DFT results

WPt4 in I4/m, no. 87, under biaxial strain of +2.4% in the (110) plane, other dimensions fixed
functional: r²SCAN
density of electronic states g(E) within roughly 0.2 eV on either side of the Fermi level: 0.858 states/eV per atom
elastic strain energy: 33.69 meV/atom
mean in-plane stress σ_∥ (positive = tensile): 13.72 GPa

ZrGaIn2 in I4/mmm, no. 139
functional: HSE
density of electronic states g(E) within roughly 0.2 eV on either side of the Fermi level: 0.246 states/eV per atom
⟨v_F⟩: 8.620 10⁵ m/s
arithmetic mean of the Voigt and Reuss shear moduli: 65.35 GPa
E_VRH: 158.9 GPa
elastic tensor component C11: 162.8 GPa
elastic tensor component C12: 86.28 GPa

Y2CoNiB2N2 in P-4m2, no. 115
functional: HLE17
density of electronic states g(E) within roughly 0.2 eV on either side of the Fermi level: 0.364 states/eV per atom

iridium (Ir) in R-3m, no. 166, (10-11) face, 11.7-Å-thick slab
functional: SG4
density of electronic states g(E) within roughly 0.2 eV on either side of the Fermi level: 1.273 states/eV per atom

A15 V3Ir in Pm-3n, +3.6% biaxial strain in the (111) plane
functional: GGA-PBEsol
density of electronic states g(E) within roughly 0.2 eV on either side of the Fermi level: 0.723 states/eV per atom
elastic strain energy: 41.58 meV/atom
mean in-plane stress σ_∥ (positive = tensile): 13.29 GPa

TaRuPtNi in Pmmm, no. 47
functional: SCAN
density of electronic states g(E) within roughly 0.2 eV on either side of the Fermi level: 0.759 states/eV per atom
⟨v_F⟩: 2.774 10⁵ m/s

Ti5Te4 in I4/m, no. 87, ε_biax = +1.6% in the (100) plane
functional: r²SCAN
density of electronic states g(E) within roughly 0.2 eV on either side of the Fermi level: 0.753 states/eV per atom
elastic strain energy: 2.266 meV/atom
mean in-plane stress σ_∥ (positive = tensile): 1.159 GPa

Ti4Fe5Ga in P4/mmm, no. 123
functional: DFT-LDA
density of electronic states g(E) within roughly 0.2 eV on either side of the Fermi level: 0.442 states/eV per atom

WMoCr in P3m1, no. 156, (11-20) face, 6.5-Å-thick slab
functional: GGA-PBEsol
remark: doubtful
density of electronic states g(E) within roughly 0.2 eV on either side of the Fermi level: 1.019 states/eV per atom

Pt2AgB in P21/m, no. 11
functional: r2SCAN+SOC
density of electronic states g(E) within roughly 0.2 eV on either side of the Fermi level: 0.248 states/eV per atom

ScAsTe in P4/nmm, no. 129, (100) face, 7.8-Å-thick slab
functional: GGA-PBEsol
density of electronic states g(E) within roughly 0.2 eV on either side of the Fermi level: 0.181 states/eV per atom

HfTa2W3 in P-3m1, no. 164
functional: DFT-LDA
density of electronic states g(E) within roughly 0.2 eV on either side of the Fermi level: 0.999 states/eV per atom

WPt7 in Fm-3m
functional: vdW-DF2
remark: doubtful
density of electronic states g(E) within roughly 0.2 eV on either side of the Fermi level: 1.348 states/eV per atom

V3Ag in Cmmm, no. 65
functional: DFT-LDA
density of electronic states g(E) within roughly 0.2 eV on either side of the Fermi level: 1.074 states/eV per atom
⟨v_F⟩: 2.843 10⁵ m/s

YAu5 in F-43m
functional: GGA-PBEsol
density of electronic states g(E) within roughly 0.2 eV on either side of the Fermi level: 0.515 states/eV per atom
arithmetic mean of the Voigt and Reuss shear moduli: 37.12 GPa
E_VRH: 102.6 GPa
elastic tensor component C11: 186.6 GPa
elastic tensor component C12: 124.4 GPa
elastic tensor component C44: 41.77 GPa

TiNiGe in P-6m2, no. 187, fixed TiIrGe cell
functional: OFR2
density of electronic states g(E) within roughly 0.2 eV on either side of the Fermi level: 0.671 states/eV per atom
⟨v_F⟩: 2.590 10⁵ m/s

TiRuCN in P-3m1, no. 164
functional: r²SCAN
density of electronic states g(E) within roughly 0.2 eV on either side of the Fermi level: 0.628 states/eV per atom

TiTaNbMo6 in P312, no. 149, under biaxial strain of +1.5% in the (0001) plane, other dimensions fixed
functional: v2-sregTM
density of electronic states g(E) within roughly 0.2 eV on either side of the Fermi level: 0.756 states/eV per atom

tetragonal Sr2CoOsO6
functional: PBEsol+SOC
density of electronic states g(E) within roughly 0.2 eV on either side of the Fermi level: 0.800 states/eV per atom
maximum site-projected spin moment: 2.566 μB
magnitude of the largest atomic orbital magnetic moment: 0.207 μB

Nb3Mo2Ru in P4/mmm, no. 123, fixed V3Mo2Ru cell
functional: HSE
density of electronic states g(E) within roughly 0.2 eV on either side of the Fermi level: 0.477 states/eV per atom

La2PdAs2 in P63/mmc, no. 194, P = 1.5 GPa
functional: AM05
density of electronic states g(E) within roughly 0.2 eV on either side of the Fermi level: 0.229 states/eV per atom

CaMgAgY in F-43m, no. 216, uniaxial strain ε = +2.4% along [110]
functional: DFT-LDA
density of electronic states g(E) within roughly 0.2 eV on either side of the Fermi level: 0.778 states/eV per atom
⟨v_F⟩: 3.945 10⁵ m/s

Hg2SnPbAs4 in I-42m, no. 121, fixed Hg2SnGeAs4 cell
functional: AM05
density of electronic states g(E) within roughly 0.2 eV on either side of the Fermi level: 0.138 states/eV per atom

Sr2CaMg3, (110) slab, around 9 Å in thickness, indices relative to the ordered structure's axes
functional: GGA-PBEsol
density of electronic states g(E) within roughly 0.2 eV on either side of the Fermi level: 1.026 states/eV per atom

WSi in P4/nmm
functional: rev-vdW-DF2
density of electronic states g(E) within roughly 0.2 eV on either side of the Fermi level: 0.246 states/eV per atom
⟨v_F⟩: 4.746 10⁵ m/s

BaMgAg2Au in Imm2, no. 44
functional: LDA (VWN)
density of electronic states g(E) within roughly 0.2 eV on either side of the Fermi level: 0.432 states/eV per atom

TcCuF6 in R-3, +1.5% biaxial strain in the (0001) plane
functional: r2SCAN+rVV10
remark: doubtful: the average over energy may be far from the value at the Fermi level itself, and can even change the other way
density of electronic states g(E) within roughly 0.2 eV on either side of the Fermi level: 1.515 states/eV per atom

Ba2RhNi2 in R-3m, no. 166
functional: TM
density of electronic states g(E) within roughly 0.2 eV on either side of the Fermi level: 0.784 states/eV per atom

MoFeGaC in P-3m1, no. 164
functional: GGA-PBEsol
density of electronic states g(E) within roughly 0.2 eV on either side of the Fermi level: 0.618 states/eV per atom
spin polarization ratio near the Fermi energy: -52.64 %
arithmetic mean of the Voigt and Reuss shear moduli: 90.30 GPa
E_VRH: 236.1 GPa
elastic tensor component C11: 296.8 GPa
elastic tensor component C12: 127.2 GPa

BaPt3 in R-3m, no. 166
functional: r²SCAN
density of electronic states g(E) within roughly 0.2 eV on either side of the Fermi level: 0.503 states/eV per atom
Drude ħω_p (rms average over x, y and z): 5.553 eV
in-plane Drude plasma frequency: 6.712 eV
ω_p ∥ c: 1.555 eV
mean ρ_0 × λ over crystal directions: 12.77 10⁻¹⁶ Ω m²
basal-plane resistivity scaling figure of merit (ρ_0λ): 8.755 10⁻¹⁶ Ω m²

MgRuGa in Pmmm, no. 47
functional: optB88-vdW
density of electronic states g(E) within roughly 0.2 eV on either side of the Fermi level: 0.550 states/eV per atom
⟨v_F⟩: 4.771 10⁵ m/s
arithmetic mean of the Voigt and Reuss shear moduli: 49.94 GPa
E_VRH: 128.7 GPa
polycrystalline Poisson's ratio ν (Hill average): 0.288
polycrystalline longitudinal sound velocity: 5.337 km/s

Y3NiGa3Si2 in P-62m, no. 189
functional: DFT-LDA
density of electronic states g(E) within roughly 0.2 eV on either side of the Fermi level: 0.466 states/eV per atom